First-principles data

Ca2LaPt3 (Cmmm) by r²SCAN -> E_hull 46 meV/atom, cohesive energy 5.23 eV/atom, density of states at the Fermi level 0.34 per eV per atom, band-structure Sommerfeld coefficient γ_band 4.86 mJ/(mol K²), density 10.07 g/cm3, E_form (SOC) -0.982 eV/atom
Sr2RhIrZn6 (R-3m) by r²SCAN -> E_hull 0.0 meV/atom, cohesive energy 2.88 eV/atom, density of states at the Fermi level 0.31 per eV per atom, band-structure Sommerfeld coefficient γ_band 7.2 mJ/(mol K²), density 6.73 g/cm3, E_form (SOC) -0.375 eV/atom
ScMnCoB2 (I-4m2) by r²SCAN -> E_hull 91 meV/atom, cohesive energy 5.40 eV/atom, density of states at the Fermi level 0.42 per eV per atom, band-structure Sommerfeld coefficient γ_band 5.00 mJ/(mol K²), density 5.68 g/cm3
Hf4SiC2Sb (P-6m2) by r²SCAN -> E_hull 92 meV/atom, cohesive energy 6.81 eV/atom, density of states at the Fermi level 0.43 per eV per atom, band-structure Sommerfeld coefficient γ_band 8.08 mJ/(mol K²), density 11.27 g/cm3, E_form (SOC) -0.823 eV/atom